Calculated properties

r2SCAN+rVV10 predicts that P6/mmm YSi2(10-11) on I41/a AgTcO4(001) (remark: this method failed a lab check: work of separation) has an ideal work of separation of 2.24 J m⁻².